## HfZr3C4 (P4/mmm)
GGA-PBEsol results
volume of the unit cell (8 atoms): 100.9 Å³

## Re2S2TeSe (Imm2, No. 44)
HISS results
volume of the unit cell: 474.1 Å³
number of formula units Z: 4
volume per atom: 19.75 Å³

## Ni13Ir8B8 (Fm-3m, No. 225)
r²SCAN results
cell volume: 1208 Å³
number of formula units Z: 4
volume per atom: 10.41 Å³

## MgCu2Ga (Fm-3m, No. 225)
GGA-PBE results
unit-cell volume (Z = 4): 229.0 Å³

## AgAl (P4/mmm, No. 123)
EAM (force field) results
unit cell volume (Z = 4): 133.8 Å³

## W2SBr2 (Cmcm, No. 63)
r2SCAN+rVV10 results
conventional cell volume (60 atoms): 1390 Å³
volume per atom: 23.16 Å³

## zinc-blende AlP (F-43m, No. 216)
WC results
cell volume: 163.9 Å³
number of formula units Z: 4
volume per atom: 20.49 Å³

## monoclinic AgO
r²SCAN results
cell volume V (8 atoms): 108.2 Å³

## Ga4Al2SbAs5 (P3m1)
GGA-PBEsol results
cell volume (12 atoms): 285.0 Å³
volume per atom: 23.75 Å³

## metacinnabar (HgS)
r2SCAN+rVV10 results
conventional cell volume: 206.4 Å³
number of formula units Z: 4

## AgMnAs (P4/nmm, No. 129)
PET-OMat-S (machine-learned potential) results
cell volume: 104.9 Å³
number of atoms in the cell: 6
volume per atom: 17.48 Å³

## CuFe2CoNi (P4mm)
GGA-PBEsol results
cell volume V: 108.6 Å³
number of atoms in the cell: 10
volume per atom: 10.86 Å³

## CsRbSn2Cl6 (P4/mmm, No. 123)
GGA-PBE results
unit cell volume: 359.0 Å³
number of formula units Z: 1
volume per atom: 35.90 Å³

## Mg2Cd3Hg3Se2Te6 (P1, No. 1)
PET-MAD-S 1.6+D3(BJ) (machine-learned potential) results
cell volume: 524.4 Å³
number of formula units Z: 1

## A15 Ta3Au (Pm-3n, No. 223)
GGA-PBE results
cell volume V: 144.2 Å³
number of formula units Z: 2

## LiV2Mo4N8 (Cmcm, No. 63)
GGA-PBEsol results
unit cell volume (Z = 4): 565.8 Å³
volume per atom: 9.430 Å³

## Ca8Te3SeCl8 (C2/m, No. 12)
r²SCAN results
unit cell volume: 1133 Å³
number of formula units Z: 2
volume per atom: 28.33 Å³

## NiPtAgCuRu4 (Pmm2, No. 25)
r²SCAN results
unit cell volume: 109.2 Å³
number of formula units Z: 1
volume per atom: 13.64 Å³

## Mg5Ge3 (I4/mcm, No. 140)
r²SCAN results
unit cell volume (Z = 4): 637.4 Å³

## YCuS2 (P3m1, No. 156)
r²SCAN results
conventional cell volume (4 atoms): 80.88 Å³
volume per atom: 20.22 Å³

## Ag3Ga (Pm-3m)
optB88-vdW results
cell volume V (4 atoms): 70.10 Å³

## Cs2CaH2Cl2 (P4/mmm, No. 123)
r2SCAN+rVV10 results
unit-cell volume (Z = 1): 215.5 Å³
volume per atom: 30.78 Å³

## Au3Sb2 (R-3m, No. 166)
SevenNet-0 (machine-learned potential) results
remark: doubtful: it relaxed to a cell whose proportions differ from the given one's by over 8%
volume of the conventional unit cell (hexagonal axes, 15 atoms): 344.7 Å³

## Al2GaN3 (P3m1, No. 156)
GGA-PBEsol results
volume of the unit cell (Z = 2): 129.3 Å³
volume per atom: 10.77 Å³

## LaScGa2O6 (I-42m, No. 121)
SevenNet-l3i5 (machine-learned potential) results
unit cell volume (Z = 2): 225.8 Å³

## LaPt2Si2 (I4/mmm, No. 139)
MACE-MPA-0 (machine-learned potential) results
unit cell volume: 184.4 Å³
number of atoms in the cell: 10

## Ti3Te4 (P63/m, No. 176)
r²SCAN results
cell volume: 374.5 Å³
number of atoms in the cell: 14

## Y5GaN6 (P2/m, No. 10)
LDA results
volume of the conventional unit cell: 159.7 Å³
number of formula units Z: 1

## Ga3SbAs2 (P3m1, No. 156)
GGA-PBE results
cell volume V (6 atoms): 155.8 Å³

## SnPb3Se2Te2 (Pm, No. 6)
SevenNet-0 (machine-learned potential) results
unit cell volume: 260.6 Å³
number of formula units Z: 1

## PbF4 (I-43m)
r2SCAN+D3(BJ) results
remark: doubtful: two programs disagree under rev-vdW-DF2
cell volume (10 atoms): 136.8 Å³

## Al2SiO5 (Cmcm, No. 63)
SevenNet-l3i5 (machine-learned potential) results
unit cell volume (32 atoms): 303.5 Å³